Computed values

When Li2Sn2Se3 (C2/m) is calculated with r2SCAN+rVV10, the net moment per formula unit is 0.00 μB.
When tetragonal CaVHO$_{2}$ (P4/mmm) is calculated with r2SCAN meta-GGA, the net moment per formula unit is 0.00 μB.
When Hf2O (P-3m1) is calculated with DFT (PBEsol), the net moment per formula unit is 0.00 μB.
We ran HSE06 hybrid DFT on Ag2MnCr2S6 (C2/m) (remark: other calculations of this phase find no net moment) and found that its net moment per formula unit is 9.00 μB.
When orthorhombic Ta$_{14}$VW (Cmmm) is calculated with r2SCAN meta-GGA, the net moment per formula unit is 0.00 μB.
We ran LDA (VWN) on tetragonal EuNiGa$_{6}$ (P4/mmm) (remark: another spin order may be lower) and found that its net moment per formula unit is 6.81 μB.
We ran RPBE on cubic La$_{2}$FeSnS$_{6}$ (Fm-3m) (remark: another spin order may be lower) and found that its net moment per formula unit is 1.70 μB.
We ran r2SCAN+rVV10 on orthorhombic Pt$_{2}$GaSe$_{5}$F (Cmc2$_{1}$) and found that its net moment per formula unit is 0.00 μB.
We ran r2SCAN meta-GGA on orthorhombic Sc$_{4}$MgSi$_{2}$ (Pbcm) (remark: the magnetic order is undecided) and found that its net moment per formula unit is 0.00 μB.
When rhombohedral Ca$_{2}$Ni$_{5}$Ga$_{6}$Al$_{6}$ (R-3m) is calculated with DFT (PBE), the net moment per formula unit is 0.00 μB.
When tetragonal HfZrC$_{2}$ (P4/mmm) is calculated with r2SCAN+rVV10, the net moment per formula unit is 0.00 μB.
When tetragonal Sr$_{2}$ThC$_{6}$ (I4/mmm) is calculated with r2SCAN+rVV10, the net moment per formula unit is 0.00 μB.